{"compound": "Rb3Bi2Br9", "space_group": "P21/c, #14", "method": "r2SCAN+rVV10", "mean Bader charge on rubidium atoms [e]": 0.86, "mean Bader charge on bismuth atoms [e]": 1.49, "mean Bader charge on bromine atoms [e]": -0.62}
{"compound": "amorphous Si20Ge19As15Te46", "method": "r²SCAN", "remark": "a learned potential made the glass", "dielectric constant κ (static)": 19.618}
{"compound": "Fe65Co24B11 metallic glass (at.%)", "method": "r²SCAN", "remark": "a learned potential made the glass", "mass density (ρ) [g/cc]": 7.75}
{"compound": "Ca2RuIr3Ge4", "space_group": "P-4m2, #115", "method": "r²SCAN", "Ru quadrupolar coupling magnitude [MHz]": 76.9}
{"compound": "YCu3V4O12", "space_group": "C2/m, #12", "method": "HSE", "max abs(m) in V atomic spheres [Bohr magnetons]": 1.33, "max abs(m) in Cu atomic spheres [Bohr magnetons]": 0.70}
{"compound": "CaHfSi2O7", "space_group": "C2, #5", "system": "temperature: 600 K", "method": "r²SCAN", "50% thermal conductivity accumulation frequency at 100 nm grain size [1/cm]": 111, "90% thermal conductivity accumulation frequency at 100 nm grain size [1/cm]": 508}
{"compound": "Na3MoO4Cl", "space_group": "P4/nmm", "method": "r²SCAN", "rms thermal displacement of Cl atoms parallel to c at 298 K [Å]": 0.099, "square root of the mean-square displacement (MSD) of Cl along an axis normal to c at 298 K [Å]": 0.130}
{"compound": "Cs2Ag2CdCl6", "space_group": "R-3m, #166", "method": "r2SCAN+rVV10", "m*_DOS (electrons) [mₑ]": 0.31, "N_C (300 K) [cm⁻³]": 4.3e+18, "energy separation between the two lowest conduction bands [eV]": 2.07, "effective mass of a hole (m*_h) [mₑ]": 2.1, "hole DOS effective mass [mₑ]": 7.0, "valence band effective density of states N_v at 300 K [cm⁻³]": 4.7e+20}
{"compound": "Mg2NiO3", "space_group": "P-3m1, #164", "method": "r2SCAN+U", "mean combined spin moment of each Ni atom and the polarization it induces [Bohr magnetons]": 2}
{"compound": "monoclinic SiAs", "space_group": "C2/m", "system": "Si vacancy, site 4i at 0.37 0 0.59", "method": "r2SCAN+rVV10 with HSE06 band edges", "remark": "further charges may be stable", "ε(0/-) − E_v [eV]": 0.61, "E_c − ε(0/-) [eV]": 0.91, "ε(-/2-) − E_v [eV]": 0.79, "E_c − ε(-/2-) [eV]": 0.73}
{"compound": "La2Sn2O7", "space_group": "Fd-3m, #227", "lab value": "band gap = 4.3 eV (pyrochlore)", "method": "HSE", "calculated widest DOS gap near the Fermi level E_F [eV]": 4.479, "calculated highest occupied to lowest unoccupied eigenvalue gap [eV]": 4.479}
{"compound": "Zr3Pt3ZnAl2", "space_group": "Amm2, #38", "method": "r²SCAN", "orbital-resolved DOS at E_F for Zr 4d (eV⁻¹ per Zr atom)": 0.81, "orbital-resolved DOS at E_F for Pt 5d (eV⁻¹ per Pt atom)": 0.19, "orbital-resolved DOS at E_F for Zn 3d (eV⁻¹ per Zn atom)": 0.008, "orbital-resolved DOS at E_F for Al 3p (eV⁻¹ per Al atom)": 0.41}